{"formula": "TlBO₂", "sg": "R3̄", "xc": "r2SCAN+rVV10", "theoretical density [g/cm3]": 6.56, "formation energy with respect to competing phases [meV/atom]": 33, "atomization energy per atom [eV/atom]": 5.54}
{"formula": "Hf₇B₁₀N₂", "sg": "P3̄m1", "xc": "r2SCAN", "theoretical density [g/cm3]": 11.81, "formation energy with respect to competing phases [meV/atom]": 12, "atomization energy per atom [eV/atom]": 7.34, "density of states at the Fermi level [per eV per atom]": 0.12}
{"formula": "RuRhNi₃", "sg": "Cm", "xc": "r2SCAN", "theoretical density [g/cm3]": 10.71, "average nearest-neighbour interatomic distance [Å]": 2.510, "lattice parameter along the a axis [Å]": 7.996, "b-axis length [Å]": 3.591, "unit-cell edge length c [Å]": 5.684, "cell angle beta (conventional cell) [deg]": 133.8}
{"formula": "Hg₂As₃P", "sg": "Pc", "xc": "r2SCAN", "theoretical density [g/cm3]": 6.91, "atomization energy per atom [eV/atom]": 2.12}
{"formula": "CuMn(PO₄)₂", "sg": "P2₁/m", "xc": "r2SCAN+U", "theoretical density [g/cm3]": 3.52}
{"formula": "ThGeSe", "sg": "I4/mmm", "lab value": "ThGeSe (P4/nmm): density 8.75 g/cm³ (experimental density)", "xc": "r2SCAN", "theoretical density [g/cm3]": 8.76, "formation energy with respect to competing phases [meV/atom]": -97, "atomization energy per atom [eV/atom]": 5.57, "density of states at the Fermi level [per eV per atom]": 0.16}
{"formula": "VWReB₆", "sg": "R3̄m", "xc": "r2SCAN+rVV10", "theoretical density [g/cm3]": 10.38, "formation energy with respect to competing phases [meV/atom]": 18, "atomization energy per atom [eV/atom]": 7.09, "density of states at the Fermi level [per eV per atom]": 0.29}
{"formula": "Nb₂PdTe₆", "sg": "P3̄1m", "xc": "r2SCAN+rVV10", "theoretical density [g/cm3]": 7.03, "formation energy with respect to competing phases [meV/atom]": 138, "atomization energy per atom [eV/atom]": 4.01, "density of states at the Fermi level [per eV per atom]": 0.66}
{"formula": "Ca₂Cu₄ZnGa₃", "sg": "P4̄m2", "xc": "r2SCAN", "theoretical density [g/cm3]": 5.80}
{"formula": "Nb2CAs MAX phase", "sg": "P63/mmc", "lab value": "density 8.05 g/cm³", "xc": "r2SCAN", "theoretical density [g/cm3]": 7.88, "formation energy with respect to competing phases [meV/atom]": -6, "atomization energy per atom [eV/atom]": 6.59, "density of states at the Fermi level [per eV per atom]": 0.33}
{"formula": "SrCa₂O₃", "sg": "P3̄m1", "xc": "r2SCAN", "theoretical density [g/cm3]": 4.02, "formation energy with respect to competing phases [meV/atom]": 25, "atomization energy per atom [eV/atom]": 5.52}
{"formula": "amorphous Al79B21 oxide", "xc": "r2SCAN+rVV10", "remark": "a learned potential made the glass", "density (d) [g/cm3]": 2.999, "modulus of elasticity in tension [GPa]": 147.091, "average cation coordination": 4.354, "mean bond length [Å]": 1.755, "formation energy per atom (E_form) [eV/atom]": -3.063}
{"formula": "CsRbGa₂S₄", "sg": "C2/c", "xc": "r2SCAN", "theoretical density [g/cm3]": 3.65, "atomization energy per atom [eV/atom]": 3.62}
{"formula": "Li₃₂ScHf₁₅N₃₁", "sg": "Cm", "xc": "r2SCAN", "theoretical density [g/cm3]": 7.07, "formation energy with respect to competing phases [meV/atom]": 18, "atomization energy per atom [eV/atom]": 5.10}
{"formula": "non-crystalline Co₅₄Fe₃₁Hf₁₅", "xc": "r2SCAN", "remark": "a learned potential made the glass; some cells are partly ordered", "mass per unit volume [g/cm3]": 9.91}
{"formula": "SiO₂-Al₂O₃-Y₂O₃-B₂O₃ glass (molar ratio 78.8:7.9:7.9:5.5)", "xc": "r2SCAN+rVV10", "remark": "a learned potential made the glass", "mass per unit volume [g/cm3]": 2.70}
{"formula": "Sr₂AgAu₄Sb₃", "sg": "P4̄m2", "xc": "r2SCAN+rVV10", "theoretical density [g/cm3]": 9.79}
{"formula": "ZnAlON", "sg": "Pmc2₁", "xc": "r2SCAN", "theoretical density [g/cm3]": 4.61, "formation energy with respect to competing phases [meV/atom]": -10, "atomization energy per atom [eV/atom]": 4.86}
{"formula": "NaGeB₃O₇", "sg": "Pna2₁", "xc": "r2SCAN", "theoretical density [g/cm3]": 2.80, "formation energy with respect to competing phases [meV/atom]": 25, "atomization energy per atom [eV/atom]": 5.97}
{"formula": "Si₀.₄₉Y₀.₄₂Ti₀.₀₉O₁.₄₄N₀.₂₃ glass", "xc": "a learned potential", "mass per unit volume [g/cm3]": 3.823, "number density of atoms [atoms/nm³]": 75.299, "mean coordination of the cations": 5.206}
{"formula": "Te₃₀As₂₆Ge₂₄Sb₂₀ glass", "xc": "r2SCAN+rVV10", "remark": "a learned potential made the glass", "density (d) [g/cm3]": 5.495, "modulus of elasticity in tension [GPa]": 29.0, "mean coordination number": 3.01, "mean bond length [Å]": 2.656, "formation energy per atom (E_form) [eV/atom]": 0.0766}
{"formula": "MgO-In₂O₃-SnO₂-ZnO glass (molar ratio 32.2:14.9:26.4:26.4)", "xc": "r2SCAN+rVV10", "remark": "a learned potential made the glass", "density (d) [g/cm3]": 5.715, "modulus of elasticity in tension [GPa]": 116.663, "average cation coordination": 5.113, "mean bond length [Å]": 2.070, "formation energy per atom (E_form) [eV/atom]": -1.997}
{"formula": "Sr₃NiZn₂Sb₄", "sg": "Cm", "xc": "r2SCAN", "theoretical density [g/cm3]": 5.72, "formation energy with respect to competing phases [meV/atom]": 75, "atomization energy per atom [eV/atom]": 3.07, "density of states at the Fermi level [per eV per atom]": 0.31}
{"formula": "ε-Cu₃Sb", "xc": "r2SCAN", "theoretical density [g/cm3]": 8.88, "formation energy with respect to competing phases [meV/atom]": 101, "atomization energy per atom [eV/atom]": 3.46, "density of states at the Fermi level [per eV per atom]": 0.26}
{"formula": "HfO₂-Y₂O₃-Al₂O₃-TiO₂ glass (molar ratio 62.3:22.7:7.1:7.8)", "xc": "r2SCAN+rVV10", "remark": "a learned potential made the glass", "density (d) [g/cm3]": 7.140, "modulus of elasticity in tension [GPa]": 134, "average cation coordination": 6.19, "mean bond length [Å]": 2.149, "formation energy per atom (E_form) [eV/atom]": -3.72}
{"formula": "Ti₃₃N₃₈", "sg": "P4/mmm", "xc": "r2SCAN", "theoretical density [g/cm3]": 4.51, "formation energy with respect to competing phases [meV/atom]": 102, "atomization energy per atom [eV/atom]": 6.49, "density of states at the Fermi level [per eV per atom]": 0.34}
{"formula": "Ta5MoPt2", "sg": "P-4m2", "xc": "PBEsol", "theoretical density [g/cm3]": 17.34, "average nearest-neighbour interatomic distance [Å]": 2.619, "lattice parameter along the a axis [Å]": 5.120, "unit-cell edge length c [Å]": 5.080, "mean separation ⟨d⟩ between molybdenum and its 14 closest neighbors [Å]": 2.968, "mean separation ⟨d⟩ between tantalum and its 14 closest neighbors [Å]": 2.968}
{"formula": "EuTa₂S₆", "sg": "P1̄", "xc": "r2SCAN", "theoretical density [g/cm3]": 5.54, "formation energy with respect to competing phases [meV/atom]": 12, "atomization energy per atom [eV/atom]": 5.37, "density of states at the Fermi level [per eV per atom]": 0.34}
{"formula": "TiO₂-doped SiO₂ glass (5 mol% TiO₂)", "xc": "a learned potential", "mass per unit volume [g/cm3]": 2.198, "number density of atoms [atoms/nm³]": 65.002, "mean coordination of the cations": 4.007}
{"formula": "W₆Ge₂P", "sg": "P6̄2m", "xc": "r2SCAN", "theoretical density [g/cm3]": 15.89, "average nearest-neighbour interatomic distance [Å]": 2.537, "lattice parameter along the a axis [Å]": 6.972, "unit-cell edge length c [Å]": 3.176, "mean first-shell distance at the W site [Å]": 2.796}
{"formula": "ScRhNiLi", "sg": "F4̄3m", "xc": "r2SCAN", "theoretical density [g/cm3]": 6.353, "average nearest-neighbour interatomic distance [Å]": 2.627, "lattice parameter along the a axis [Å]": 6.066, "mean bond length between the Li site and its 8 nearest neighbours [Å]": 2.627}
{"formula": "Ti₅NbC₅", "sg": "C2/m", "xc": "r2SCAN+rVV10", "theoretical density [g/cm3]": 5.28, "formation energy with respect to competing phases [meV/atom]": 32, "atomization energy per atom [eV/atom]": 7.28, "density of states at the Fermi level [per eV per atom]": 0.34}